PET-OMAD-S (machine-learned potential) gives Ba3GaIn2Mg3 (space group P-62m) (remark: without LO-TO splitting) an ω_max(Γ) of 183 cm-1.

r²SCAN gives CuO2Ti4 (space group Cmcm) a bare conduction-electron plasma energy Ep of 3.06 eV, a smallest principal Drude plasma energy ħω_p of 2.70 eV, a lowest plasmon energy of 14.90 eV, an opaque-surface solar absorptance α_sol of 42 %, a visible light transmittance of a 10 nm film of 22 % and a width of the hyperbolic region of 0.00 eV.

r2SCAN+rVV10 gives CsDySe3Zn (space group Cmcm) (at T = 600 K) a κ_lat of 0.76 W m⁻¹ K⁻¹, an isotopically pure κph of 0.77 W m⁻¹ K⁻¹, a phonon thermal conductivity κph in grains of size 100 nm of 0.67 W m⁻¹ K⁻¹, a lattice component of thermal diffusivity of 0.55 mm²/s, an isochoric volumetric heat capacity of 1.39 MJ/(m³ K) and an anharmonic phonon linewidth as a percentage of phonon frequency (weighted by heat capacity) of 4.5.

r2SCAN with HSE06 band edges predicts that F on O's site in Li5AlO4 (space group Pbca) (site 8c at 0.23 0.24 0.75) has an E(0/1+) - E_VBM of 5.64 eV, an E_CBM - E(0/1+) of 0.98 eV, an E(1-/0) - E_VBM of 5.69 eV and an E_CBM - E(1-/0) of 0.94 eV.